Simulation summary

1. C32H20Cu2Mo4N4O17 (P-1): r²SCAN+rVV10 elastic constant (C11) 47.2 GPa, elastic constant (C12) 10.0 GPa, elastic constant (C13) 17.9 GPa, elastic constant (C22) 38.6 GPa, elastic constant (C23) 19.5 GPa, elastic constant (C33) 25.6 GPa
2. K3CeY2Se6 (potassium cerium yttrium selenide) (C2/m): r²SCAN+rVV10 elastic constant (C11) 82.1 GPa, elastic constant (C12) 22.5 GPa, elastic constant (C13) 23.4 GPa, elastic constant (C22) 82.2 GPa, elastic constant (C23) 23.5 GPa, elastic constant (C33) 61.9 GPa
3. SrNi4Sn12 (Im-3): r2SCAN meta-GGA elastic constant (C11) 138 GPa, elastic constant (C12) 43.5 GPa, elastic constant (C44) 15.0 GPa
4. CdGeO3 (C2/c): r2SCAN meta-GGA elastic constant (C11) 169 GPa, elastic constant (C12) 86.2 GPa, elastic constant (C13) 81.6 GPa, elastic constant (C22) 134 GPa, elastic constant (C23) 92.0 GPa, elastic constant (C33) 207 GPa
5. C24H32Br2N4O6 (P-1): r²SCAN+rVV10 elastic constant (C24) 5.0 GPa, elastic constant (C25) -2.2 GPa, elastic constant (C26) -5.7 GPa, elastic constant (C34) 1.1 GPa, elastic constant (C35) 5.4 GPa, elastic constant (C36) -1.5 GPa
6. Cs2S2O8 (P2_1/c): r2SCAN meta-GGA elastic constant (C11) 30.2 GPa, elastic constant (C12) 14.3 GPa, elastic constant (C13) 16.0 GPa, elastic constant (C22) 18.8 GPa, elastic constant (C23) 10.6 GPa, elastic constant (C33) 36.1 GPa
7. MnPt4Zn5 intermetallic (Pmma): r2SCAN meta-GGA (remark: elastically unstable) elastic constant (C11) 266 GPa, elastic constant (C12) 114 GPa, elastic constant (C13) 98.1 GPa, elastic constant (C22) 255 GPa, elastic constant (C23) 154 GPa, elastic constant (C33) 218 GPa
8. C24H26Cd2N4O10 (P-1): r²SCAN+rVV10 elastic constant (C11) 37.6 GPa, elastic constant (C12) 21.1 GPa, elastic constant (C13) 17.8 GPa, elastic constant (C22) 66.2 GPa, elastic constant (C23) 16.4 GPa, elastic constant (C33) 32.2 GPa
9. Ba6Rh2As (barium rhodium arsenide) (C2/m): r²SCAN+rVV10 elastic constant (C11) 38.4 GPa, elastic constant (C12) 28.6 GPa, elastic constant (C13) 16.2 GPa, elastic constant (C22) 40.0 GPa, elastic constant (C23) 14.9 GPa, elastic constant (C33) 39.5 GPa
10. Y2Ni4ZnAs3 (yttrium nickel zinc arsenide) (P-4m2): r2SCAN meta-GGA elastic constant (C11) 219 GPa, elastic constant (C12) 69.8 GPa, elastic constant (C13) 116 GPa, elastic constant (C33) 188 GPa, elastic constant (C44) 66.6 GPa, elastic constant (C66) 46.8 GPa
11. PbMo2O11Se2 (P-1): r²SCAN+rVV10 elastic constant (C24) -24.2 GPa, elastic constant (C25) -0.2 GPa, elastic constant (C26) 16.3 GPa, elastic constant (C34) -7.9 GPa, elastic constant (C35) 14.2 GPa, elastic constant (C36) 10.9 GPa
12. Ti2NbSn (Cmcm): r2SCAN meta-GGA elastic constant (C11) 221 GPa, elastic constant (C12) 85.6 GPa, elastic constant (C13) 99.7 GPa, elastic constant (C22) 227 GPa, elastic constant (C23) 83.7 GPa, elastic constant (C33) 250 GPa
13. Na(CH4ON2)Cl·H2O (C2): r²SCAN+rVV10 and r²SCAN elastic constant (C11) 45.9 GPa, elastic constant (C12) 14.7 GPa, elastic constant (C13) 12.6 GPa, elastic constant (C22) 27.6 GPa, elastic constant (C23) 14.7 GPa, elastic constant (C33) 31.1 GPa
14. Sr2Pd4AgSn3 intermetallic (P-4m2): r2SCAN meta-GGA elastic constant (C11) 105 GPa, elastic constant (C12) 54.8 GPa, elastic constant (C13) 79.9 GPa, elastic constant (C33) 104 GPa, elastic constant (C66) 13.3 GPa
15. Dy5Mg24 intermetallic (I-43m): r2SCAN meta-GGA elastic constant (C11) 83.2 GPa, elastic constant (C12) 21.2 GPa, elastic constant (C44) 20.1 GPa
16. C14H20N2NaO2P (Cc): r²SCAN+rVV10 elastic constant (C46) 1.7 GPa